First-principles data

Calculations on Mg3MoO6 (R-3) (wavelength: 850, thickness: 1000, diameter: 20, bias: 1, gap: HSE06, bands: hse06) with a photodiode's simulation (drift-diffusion, with HSE06's gap and carriers and r2SCAN's spectrum) yield a quantum efficiency η at λ = 850 nm of 0.00 % and a η × f_3dB of 0.00 GHz.